When O on P's site in Mg2Si2AsP3 [C2] (site 2b at 0 0.72 0.5, in the growth that favours it most) is calculated with r²SCAN with HSE06 band edges, the formation energy with Fermi level at valence band top (charge +1) is 1.09 eV, the formation energy with Fermi level at valence band top (charge 0) is 2.21 eV and the formation energy with Fermi level at valence band top (charge -1) is 3.66 eV. We ran r²SCAN with HSE06 band edges on an aluminum dopant on a zinc site (Al_Zn) in cubic zinc rhodium selenide (ZnRh₂Se₄) [Fd-3m] (optimal growth conditions for forming the defect) and found that its formation energy with Fermi level at valence band top (charge +1) is -0.23 eV, its formation energy with Fermi level at valence band top (charge 0) is 0.88 eV and its formation energy with Fermi level at valence band top (charge -1) is 2.33 eV. When a tellurium vacancy defect (Vac_Te) in rhombohedral Sn₃TeSe₈ [R-3m] (optimal growth conditions for forming the defect) is calculated with r²SCAN+rVV10 with HSE06 band edges, the formation energy with Fermi level at valence band top (charge +2) is 1.25 eV, the formation energy with Fermi level at valence band top (charge +1) is 1.35 eV and the formation energy with Fermi level at valence band top (charge 0) is 1.55 eV. We ran r²SCAN+rVV10 with HSE06 band edges on a tin dopant on a phosphorus site (Sn_P) in indium phosphide (InP) (optimal growth conditions for forming the defect) and found that its formation energy with Fermi level at valence band top (charge +1) is 1.13 eV, its formation energy with Fermi level at valence band top (charge 0) is 1.41 eV and its formation energy with Fermi level at valence band top (charge -1) is 2.09 eV. When a fluorine dopant on an oxygen site (F_O) in orthorhombic calcium palladium oxide (Ca₂PdO₄) [Pbam] (4h position, fractional coordinates 0.13, 0.8, 0.5, at the chemical potentials of the compound's decomposition products) is calculated with r²SCAN with HSE06 band edges (remark: further charges may be stable), the formation energy with Fermi level at valence band top (charge +1) is -0.43 eV. We ran r²SCAN with HSE06 band edges on a nitrogen dopant on an oxygen site (N_O) in tetragonal barium zirconate (BaZrO₃) [I4/mcm] (Wyckoff position 4a at (0, 0, 0.25), chemical potentials most favourable to the defect) and found that its formation energy with Fermi level at valence band top (charge +3) is -2.23 eV, its formation energy with Fermi level at valence band top (charge 0) is 1.89 eV and its formation energy with Fermi level at valence band top (charge -1) is 3.78 eV. When a fluorine dopant on an oxygen site (F_O) in tetragonal erbium phosphate (optimal growth conditions for forming the defect) is calculated with r²SCAN with HSE06 band edges, the formation energy with Fermi level at valence band top (charge +1) is -2.41 eV, the formation energy with Fermi level at valence band top (charge 0) is 2.72 eV and the formation energy with Fermi level at valence band top (charge -1) is 7.06 eV. We ran r²SCAN with HSE06 band edges on N on O's site in BaTa2O6 [P-31m] (in the growth that favours it most) (remark: further charges may be stable) and found that its formation energy with Fermi level at valence band top (charge +1) is 0.92 eV, its formation energy with Fermi level at valence band top (charge 0) is 2.70 eV and its formation energy with Fermi level at valence band top (charge -1) is 4.47 eV. We ran r²SCAN+rVV10 with HSE06 band edges on a selenium dopant on a chlorine site (Se_Cl) in monoclinic C₇H₆Cl₂N₄ [P2₁/c] (4e site (0.39, 0.1, 0.78), in equilibrium with the decomposition products of the host) and found that its formation energy with Fermi level at valence band top (charge +1) is 2.32 eV, its formation energy with Fermi level at valence band top (charge 0) is 3.00 eV and its formation energy with Fermi level at valence band top (charge -1) is 5.36 eV. When interstitial antimony (Sbᵢ) in cubic ordered AlSb₀.₇₅As₀.₂₅ [P-43m] (optimal growth conditions for forming the defect) is calculated with r²SCAN+rVV10 with HSE06 band edges (remark: further charges may be stable), the formation energy with Fermi level at valence band top (charge +3) is 1.66 eV, the formation energy with Fermi level at valence band top (charge +2) is 2.28 eV and the formation energy with Fermi level at valence band top (charge 0) is 3.52 eV. When a selenium vacancy defect (Vac_Se) in orthorhombic potassium copper niobium selenide (KCu₂NbSe₄) [Ama2] (4b lattice site, (x, y, z) = (0.25, 0.29, 0.49), growth limit where this defect forms most easily) is calculated with r²SCAN+rVV10 with HSE06 band edges (remark: further charges may be stable), the formation energy with Fermi level at valence band top (charge +2) is 2.09 eV, the formation energy with Fermi level at valence band top (charge +1) is 1.86 eV, the formation energy with Fermi level at valence band top (charge 0) is 2.76 eV and the formation energy with Fermi level at valence band top (charge -1) is 4.82 eV. We ran r²SCAN with HSE06 band edges on interstitial lanthanum (Laᵢ) in orthorhombic lanthanum yttrium oxide [Pnma] (optimal growth conditions for forming the defect) and found that its formation energy with Fermi level at valence band top (charge 0) is 5.99 eV, its formation energy with Fermi level at valence band top (charge -1) is 10.60 eV, its formation energy with Fermi level at valence band top (charge -2) is 16.06 eV and its formation energy with Fermi level at valence band top (charge -3) is 20.86 eV. We ran r²SCAN with HSE06 band edges on a manganese dopant on a titanium site (Mn_Ti) in rutile titanium dioxide (optimal growth conditions for forming the defect) and found that its formation energy with Fermi level at valence band top (charge +3) is -0.36 eV and its formation energy with Fermi level at valence band top (charge +2) is 0.27 eV. When an oxygen vacancy defect (Vac_O) in triclinic ordered Hf₀.₇₅Ti₀.₂₅O₂ [P-1] (Wyckoff 2i, x = 0.43, y = 0.66, z = 0.92, growth conditions giving the defect its lowest formation energy) is calculated with r²SCAN with HSE06 band edges (remark: further charges may be stable), the formation energy with Fermi level at valence band top (charge +2) is -4.97 eV, the formation energy with Fermi level at valence band top (charge +1) is -1.27 eV and the formation energy with Fermi level at valence band top (charge 0) is 2.70 eV. When F on Se's site in Ba3P2Se8 [P21/c] (site 4e at 0.12 0.55 0.15, in the growth that favours it most) is calculated with r²SCAN+rVV10 with HSE06 band edges, the formation energy with Fermi level at valence band top (charge +1) is 0.42 eV, the formation energy with Fermi level at valence band top (charge 0) is 1.75 eV and the formation energy with Fermi level at valence band top (charge -1) is 2.80 eV. When interstitial Mo in wolframite-type MgMoO4 [P2/c] (in the growth that favours it most) is calculated with r²SCAN with HSE06 band edges (remark: further charges may be stable), the formation energy with Fermi level at valence band top (charge 0) is 2.00 eV. We ran r²SCAN with HSE06 band edges on a germanium vacancy defect (Vac_Ge) in tetragonal zirconium germanate (ZrGeO₄) [I4₁/a] (optimal growth conditions for forming the defect) and found that its formation energy with Fermi level at valence band top (charge -4) is 15.65 eV. We ran r²SCAN with HSE06 band edges on an oxygen vacancy defect (Vac_O) in pyrochlore lanthanum hafnate (48f (0.42, 0.12, 0.12), growth conditions giving the lowest defect formation energy) (remark: further charges may be stable) and found that its formation energy with Fermi level at valence band top (charge +2) is -7.17 eV, its formation energy with Fermi level at valence band top (charge +1) is -3.48 eV and its formation energy with Fermi level at valence band top (charge 0) is 0.93 eV. We ran r²SCAN with HSE06 band edges on a bismuth-on-indium antisite (Bi_In) in trigonal bismuth indium sulfide (Bi₂In₄S₉) [P-3c1] (Wyckoff position 4d (1/3, 2/3, 0.32), most favorable growth conditions for the defect) (remark: further charges may be stable) and found that its formation energy with Fermi level at valence band top (charge 0) is 0.09 eV. When a selenium-on-zinc antisite (Se_Zn) in tetragonal zinc gallium selenide (ZnGa₂Se₄) [P-42m] (optimal growth conditions for forming the defect) is calculated with r²SCAN with HSE06 band edges, the formation energy with Fermi level at valence band top (charge +2) is 0.41 eV, the formation energy with Fermi level at valence band top (charge +1) is 0.78 eV, the formation energy with Fermi level at valence band top (charge 0) is 1.51 eV, the formation energy with Fermi level at valence band top (charge -1) is 3.22 eV and the formation energy with Fermi level at valence band top (charge -2) is 5.13 eV. When P vacancy in CdP4 [P21/c] (site 4e at 0.4 0.6 0.1, in the growth that favours it most) is calculated with r²SCAN with HSE06 band edges (remark: further charges may be stable), the formation energy with Fermi level at valence band top (charge +1) is 1.28 eV and the formation energy with Fermi level at valence band top (charge -1) is 1.47 eV. When samarium incorporated on the germanium sublattice in orthorhombic germanium monosulfide (growth conditions giving the lowest defect formation energy) is calculated with r²SCAN+rVV10 with HSE06 band edges (remark: further charges may be stable), the formation energy with Fermi level at valence band top (charge +1) is 0.26 eV and the formation energy with Fermi level at valence band top (charge 0) is 1.92 eV. We ran r²SCAN with HSE06 band edges on Ba on Cs's site in Cs3ZnH5 [I4/mcm] (site 8h at 0.18 0.68 0, in equilibrium with the phases into which the crystal would decompose) (remark: further charges may be stable) and found that its formation energy with Fermi level at valence band top (charge +1) is -1.82 eV, its formation energy with Fermi level at valence band top (charge 0) is 1.09 eV and its formation energy with Fermi level at valence band top (charge -1) is 5.24 eV. We ran r²SCAN with HSE06 band edges on Ti on Ca's site in Ca4TiN4 [P-1] (site 2i at 0.26 0.77 0.52, in the growth that favours it most) (remark: further charges may be stable) and found that its formation energy with Fermi level at valence band top (charge +2) is -3.13 eV and its formation energy with Fermi level at valence band top (charge +1) is -1.22 eV. We ran r²SCAN+rVV10 with HSE06 band edges on a magnesium-on-mercury antisite (Mg_Hg) in cubic ordered Mg₀.₂₅Hg₀.₇₅Se [P-43m] (optimal growth conditions for forming the defect) and found that its formation energy with Fermi level at valence band top (charge +2) is 0.71 eV and its formation energy with Fermi level at valence band top (charge 0) is -0.01 eV. When Si on Ga's site in luzonite-type In3GaAs4 [P-43m] (in the growth that favours it most) is calculated with r²SCAN+rVV10 with HSE06 band edges, the formation energy with Fermi level at valence band top (charge +1) is -0.24 eV and the formation energy with Fermi level at valence band top (charge 0) is 0.33 eV. We ran r²SCAN with HSE06 band edges on interstitial hydrogen (Hᵢ) in tetragonal DyBi₂O₄I [P4/mmm] (optimal growth conditions for forming the defect) (remark: further charges may be stable) and found that its formation energy with Fermi level at valence band top (charge +1) is -0.46 eV and its formation energy with Fermi level at valence band top (charge -1) is 3.86 eV. We ran r²SCAN with HSE06 band edges on In on Ga's site in InGa7As8 [F-43m] (site 4b at 0.5 0.5 0.5, in the growth that favours it most) and found that its formation energy with Fermi level at valence band top (charge 0) is 0.04 eV. We ran r²SCAN+rVV10 with HSE06 band edges on Te vacancy in AgGaTeS [I212121] (in the growth that favours it most) (remark: further charges may be stable) and found that its formation energy with Fermi level at valence band top (charge +2) is 1.26 eV, its formation energy with Fermi level at valence band top (charge +1) is 2.21 eV, its formation energy with Fermi level at valence band top (charge 0) is 1.88 eV, its formation energy with Fermi level at valence band top (charge -1) is 2.99 eV and its formation energy with Fermi level at valence band top (charge -2) is 3.96 eV. When a carbon dopant on a bismuth site (C_Bi) in orthorhombic intermetallic Ba₂CaBi₂ [Cmc2₁] (Wyckoff position 4a at (0, 0.18, 0.74), chemical potentials most favourable to the defect) is calculated with r²SCAN+rVV10 with HSE06 band edges, the formation energy with Fermi level at valence band top (charge 0) is 3.27 eV and the formation energy with Fermi level at valence band top (charge -1) is 4.08 eV. When a hydrogen vacancy defect (Vac_H) in pectolite (NaCa₂Si₃O₈(OH)) (optimal growth conditions for forming the defect) is calculated with r²SCAN with HSE06 band edges, the formation energy with Fermi level at valence band top (charge +1) is 1.08 eV, the formation energy with Fermi level at valence band top (charge 0) is 1.59 eV and the formation energy with Fermi level at valence band top (charge -1) is 3.45 eV. When a praseodymium dopant on a lanthanum site (Pr_La) in hexagonal lanthanum magnesium aluminum sulfide (La₃MgAlS₇) [P6₃] (optimal growth conditions for forming the defect) is calculated with r²SCAN with HSE06 band edges, the formation energy with Fermi level at valence band top (charge +2) is 0.12 eV and the formation energy with Fermi level at valence band top (charge 0) is 0.00 eV.